DFT results

r²SCAN+rVV10 run on Rh(111) on CaO(110) (remark: this method failed a lab check: a work of adhesion's change between two substrates) finished: work of separation = 1.81 J/m2, work of adhesion (capped at twice the metal surface energy) = 1.81 J/m2, Young contact angle θY = 109 °